DFT results

Ba2Ni2Rh (space group R-3m)
functional: r2SCAN+rVV10
magnetic moment: 0.77 μB per formula unit

yttrium nickel borocarbide (space group I4/mmm)
functional: BEEF-vdW
magnetic moment: 0.00 μB per formula unit

Sr7Ca2Mn3V2O20 (space group C2/m)
functional: r2SCAN+U
magnetic moment: 0.00 μB per formula unit

Ni5Al2O8 (space group C2/m)
functional: r2SCAN+U
magnetic moment: 2.00 μB per formula unit

TiFeO3 (space group Amm2)
functional: PBEsol+SOC
remark: another spin order may be lower
magnetic moment: 4.00 μB per formula unit

Ba4CaO4 (space group I4/m)
functional: r²SCAN
remark: the magnetic order is undecided
magnetic moment: 0.79 μB per formula unit

Heusler Cu2HfAl (space group Fm-3m)
functional: BEEF-vdW
magnetic moment: 0.00 μB per formula unit

FeNi3Pd (space group P-1)
functional: r²SCAN
magnetic moment: 5.58 μB per formula unit

Li2Cu2GeO5 (space group C2)
functional: r²SCAN
magnetic moment: 0.00 μB per formula unit

MnFeO2(OH) (space group Pnnm)
functional: r2SCAN+U+rVV10
magnetic moment: 0.00 μB per formula unit

Sr3IrO6 (space group Fm-3m)
functional: r2SCAN-L
remark: another spin order may be lower
magnetic moment: 2.98 μB per formula unit

TaFeCoSi (space group F-43m)
functional: PBEsol
magnetic moment: 1.99 μB per formula unit

Ta2NbCo6Ga3 (space group Immm)
functional: LDA
remark: another spin order may be lower
magnetic moment: 5.00 μB per formula unit

Pd5AgAs (space group P4/mmm)
functional: r²SCAN
magnetic moment: 0.00 μB per formula unit

PaNi2BC2 (space group I4mm)
functional: r²SCAN
magnetic moment: 0.00 μB per formula unit

DyRh3B (space group Pm-3m)
functional: r²SCAN
remark: 4f moments left out; the magnetic order is undecided
magnetic moment: 0.55 μB per formula unit